Ca₄PdPt (P4/mmm) was studied in r2SCAN meta-GGA, where its density of states at the Fermi energy including spin-orbit interaction equals 0.29 per eV per atom.